First-principles data

YHBrCl (P-6m2)
functional: r2SCAN+rVV10 shifted to the HSE06 gap
direct absorption onset at α = 1 μm⁻¹: 4.92 eV
theoretical energy difference ΔE (absorption onset minus band gap): 0.03 eV
direct absorption onset at α = 10 μm⁻¹: 5.03 eV
α at 589 nm (direct transitions only): 0.00 per μm
ideal solar cell efficiency for a 0.5 μm thick absorber with direct absorption only: 0.0 %

CuAu6Zn8 (R-3, No. 148)
functional: DFT-r2SCAN
imaginary part of the dielectric constant due to interband transitions at 3 eV: 8.5
imaginary part of the dielectric constant due to interband transitions at 5 eV: 4.6

In3AlP4 (P-43m)
functional: DFT-HSE06
high-frequency relative permittivity: 8.54
n: 2.92
linear birefringence: 0.000
sub-bandgap reflectance: 0.240
electronic part of the polarisability (αel): 33.2 Å³ per formula unit

La2RuOsP2O2 (P-4m2, No. 115)
functional: DFT-r2SCAN
ωp: 2.66 eV
Fermi-surface rms average of vF: 5.13 ×10⁵ m/s
product of electrical resistivity ρ and carrier mean free path λ: 37.8 ×10⁻¹⁶ Ω m²
minimum unscreened plasma frequency: 0.33 eV
maximum plasma energy ħω_p: 3.26 eV
resistivity–mean free path product along the best axis: 25.5 ×10⁻¹⁶ Ω m²

HgC4N2H4Br2 (C2/m, No. 12), v_H⁰, simulation box of 26 atoms
functional: DSH
theoretical largest gap near EF: 4.633 eV
theoretical electronic gap between occupied and empty levels: 4.633 eV
net magnetic moment of the simulation cell (spin only): 1 Bohr magnetons
maximum site-projected spin moment: 0.324 Bohr magnetons

double perovskite Cs2NaInF6
functional: DFT-r2SCAN
mean Bader charge on cesium atoms: 0.92 e
mean Bader charge on sodium atoms: 0.91 e
mean Bader charge on indium atoms: 2.16 e
mean Bader charge on fluorine atoms: -0.82 e

CuGa5S8 (P-42m, No. 111)
functional: DFT-r2SCAN
hole effective mass in the ab plane: 1.3 m₀

silica(100) [P41212]/RbLuO2(10-14) interface
functional: r2SCAN+rVV10 with HSE06 band edges
valence band offset ΔEv (positive if lower in RbLuO2): -3.43 eV
conduction band offset ΔEc (positive if lower in RbLuO2): -1.04 eV